Formula & Symmetry & Functional & Remark & Result \\
\hline
NpSi & Cmcm & r²SCAN & - & color coordinate L* 73; a* value 0.00; CIELAB b* -1; CIELAB chroma 1 \\
TmSc2In3Se6 & C2/m & r2SCAN+rVV10 shifted to the HSE06 gap & 4f levels left out & calculated absorption threshold measured from the band-gap energy 1.11 eV; energy at which direct absorption first reaches 10 per micrometre 2.29 eV; coefficient of direct absorption for 589 nm light 5.6 per μm; η_max of an ideal 0.5 μm thick solar cell (direct transitions only) 7.7 % \\
Li4PbFeO6 & C2 & r2SCAN+U & - & enthalpy of formation -1.7 eV/atom \\
YbPSe3 & R-3 & HSE06 & - & calculated Eg 1.4 eV \\